orthorhombic Pd3AgS [Pma2] by r²SCAN => heat of formation -0.2 eV per atom